Calculated properties

With HSE06+D3, we obtain for SnIn₂Br₆ in R3 a cell volume V (hexagonal axes) of 863.7 Å³ and a number of formula units Z of 3. With GGA-PBEsol, we obtain for zincblende CdTe in F4̄3m a cell volume V (8 atoms) of 273.8 Å³. With r2SCAN+rVV10, we obtain for NiTa₂Se₇ in C2/m a cell volume V (40 atoms) of 864.0 Å³. With r²SCAN, we obtain for NiCo₃Ta₂ in R3̄m a cell volume V (hexagonal axes) of 223.1 Å³ and a number of atoms in the cell of 18. Calculations on ZnHgS₂ in P6₃mc with r²SCAN yield a cell volume V of 180.8 Å³ and a number of formula units Z of 2. With r²SCAN, we obtain for Cr₂P in P2₁/m a cell volume V of 79.74 Å³ and a number of formula units Z of 2. With r²SCAN, we obtain for AlRu₂Sc₆ in Immm a cell volume V of 744.8 Å³ and a number of formula units Z of 4. With rev-vdW-DF2, we obtain for Se3S5 in P1 a cell volume V (Z = 1) of 205.1 Å³.